Calculated properties

With HSE06+D3, we obtain for a 2D slab of monoclinic ordered ZrSnS$_{3.5}$Se$_{0.5}$ (Pm, #6) (1L) a cleavage energy E$_{cl}$ of 0.22 J m-2.

Calculations on a 2D slab of monoclinic ordered Hf$_{0.8}$Zr$_{0.2}$SSe (Cm, #8) (thickness of 2 layers) with MACE-MPA-0+D3(BJ) (machine-learned potential) yield a cleavage energy E$_{cl}$ of 0.44 J m-2.

With vdW-DF2, we obtain for a 2D slab of orthorhombic ZrSe$_5$ (Cmcm, #63) (1L) a cleavage energy E$_{cl}$ of 0.22 J m-2.

With r2SCAN+D3(BJ), we obtain for a 2D slab of monoclinic NiV$_2$Se$_6$ (C2/m, #12) (1L) a cleavage energy E$_{cl}$ of 0.48 J m-2.

Calculations on a 2D slab of monoclinic Zr$_3$TaSe$_7$Te (Cm, #8) (1L) with r2SCAN+D3(BJ) yield a cleavage energy E$_{cl}$ of 0.37 J m-2.

Calculations on a 2D slab of rhombohedral UO$_2$F$_2$ (R$\bar{3}$m, #166) (thickness of 2 layers) with CHGNet 0.3.0+D3(BJ) (machine-learned potential) yield a cleavage energy E$_{cl}$ of 0.13 J m-2.

Calculations on a nanosheet of SrPbZn₂O₂S₂ (P3m1, No. 156) (1L nanosheet) with rev-vdW-DF2 yield a cleavage energy E$_{cl}$ of 1.86 J m-2.

With rVV10, we obtain for a sheet of MgV2Cl6 (C2/m) (1 layer) (remark: not the ground state) a cleavage energy E$_{cl}$ of 0.26 J m-2.

Calculations on a 2D slab of tetragonal Ag$_2$WSe$_4$ (I$\bar{4}$2m, #121) (1L) with r2SCAN+rVV10 yield a cleavage energy E$_{cl}$ of 0.31 J m-2.

Calculations on a 2D slab of monoclinic Zr$_2$TiSnTe$_8$ (P2/m, #10) (thickness of 2 layers) with rVV10 yield a cleavage energy E$_{cl}$ of 0.45 J m-2.

With DFT-LDA, we obtain for a 2D slab of monoclinic YGaI$_4$ (C2/m, #12) (thickness of 3 layers) a cleavage energy E$_{cl}$ of 0.18 J m-2.

Calculations on a 2D slab of stibnite Sb$_2$S$_3$ (thickness of 2 layers) with r2SCAN+D3(BJ) yield a cleavage energy E$_{cl}$ of 0.48 J m-2.